Calculated properties

crystal, symmetry, functional, remark, energy of mixing from MnFe2Sn3 and MnFe2Al3 in the Cmmm structure [meV/atom]
Mn2Fe4Al3Sn3, "Imm2, orthorhombic", mBEEF, doubtful: it includes the strain energy of another functional's geometry, -5.930